{"compound": "TiNbN₂", "space_group": "C2/m", "method": "DFT (r2SCAN)", "unit cell volume [Å³]": 162.2, "number of atoms in the cell": 16, "volume per atom [Å³]": 10.14}
{"compound": "CdIn₇", "space_group": "Fm3̄m", "method": "DFT (r2SCAN)", "unit cell volume [Å³]": 824.6, "number of formula units Z": 4}
{"compound": "PtSiS", "space_group": "P2₁3", "method": "MACE-MPA-0 (machine-learned potential)", "volume of the unit cell (Z = 4) [Å³]": 200.2}
{"compound": "NaTl₄", "space_group": "C2/m", "method": "DFT (r2SCAN)", "cell volume V [Å³]": 292.2, "number of formula units Z": 2, "volume per atom [Å³]": 29.22}
{"compound": "Zn4SSe3", "space_group": "I-42m", "method": "PET-OMAD-S+D3(BJ) (machine-learned potential)", "unit-cell volume [Å³]": 333.9, "number of formula units Z": 2}
{"compound": "AuCu3-type UAl₃", "method": "DFT (r2SCAN)", "conventional cell volume (Z = 1) [Å³]": 78.84, "volume per atom [Å³]": 19.71}
{"compound": "Y₄Ag₂In₅", "space_group": "P2/m", "method": "DFT (r2SCAN)", "conventional cell volume [Å³]": 274.9, "number of formula units Z": 1}
{"compound": "PtZnSeTe", "space_group": "P4/mmm", "method": "PET-MAD-S 1.6 (machine-learned potential)", "volume of the conventional unit cell (4 atoms) [Å³]": 81.94, "volume per atom [Å³]": 20.48}
{"compound": "AgNbO₃", "space_group": "P4mm", "method": "hybrid DFT (HSE06)", "volume of the unit cell [Å³]": 62.39, "number of formula units Z": 1}
{"compound": "Ba₃GeO", "space_group": "Pm3̄m", "method": "DFT (PBEsol)", "conventional cell volume (Z = 1) [Å³]": 151.8, "volume per atom [Å³]": 30.36}
{"compound": "GeO₂", "space_group": "C2/c", "method": "DFT (r2SCAN)", "cell volume V (24 atoms) [Å³]": 368.4, "volume per atom [Å³]": 15.35}
{"compound": "NaCl-type SrTe", "method": "PET-OMat-S (machine-learned potential)", "volume of the conventional unit cell [Å³]": 304.3, "number of formula units Z": 4, "volume per atom [Å³]": 38.04}
{"compound": "InGa₃SeS₃", "space_group": "P3m1", "method": "optB88-vdW", "unit-cell volume [Å³]": 196.9, "number of formula units Z": 1}
{"compound": "CSb₃", "space_group": "C2/m", "method": "r²SCAN+rVV10", "unit cell volume [Å³]": 462.1, "number of formula units Z": 4}
{"compound": "Co₃Pd₂", "space_group": "P4/mmm", "method": "r²SCAN+rVV10", "unit-cell volume (Z = 2) [Å³]": 125.2}
{"compound": "ordered Cs₀.₅Rb₀.₅PbBr₃", "space_group": "P4/mmm", "method": "DFT (PBEsol)", "volume of the conventional unit cell (10 atoms) [Å³]": 402.3}